Computed values

formula	space group	functional	dE_g/dP [meV/GPa]	computed V(dE_g/dV) [eV]	computed dE_g^dir/d ln V [eV]	K [GPa]
SrAl2Cl8	I41/acd	r2SCAN+rVV10	104	-1.46	-1.29	14.0